## PtRu5 [P-6m2]
PET-OMAD-S (machine-learned potential) results
volume of the conventional unit cell (Z = 1): 81.53 Å³

## 4H-SnS2 [P6_3mc]
LDA results
volume of the conventional unit cell (Z = 2): 128.8 Å³

## Ba2NiNbO6 [Fm-3m]
r2SCAN+U results
volume of the conventional unit cell: 522.8 Å³
number of atoms in the cell: 40

## tetragonal antiperovskite Cr3NAs
SevenNet-0 (machine-learned potential) results
volume of the conventional unit cell: 224.8 Å³
number of formula units Z: 4